DFT results

Within GFN1-xTB (tight binding), ordered W0.75Mo0.25S0.5Se1.5 (space group P3m1, no. 156) is found to have a unit cell volume of 222.0 Å³, a number of atoms in the cell of 12 and a volume per atom of 18.50 Å³. Nb3B4 (space group Immm) was studied in HISS, where its unit cell volume equals 143.3 Å³ and its number of formula units Z equals 2.